Computed values

monoclinic ZnB3O4(OH)3(011) (P21/c), terminated by H (out of ZnH), with half a layer of H, O, Zn (out of ZnH) and BO2H beneath by DFT-r2SCAN => surface energy γ 0.7 J m⁻²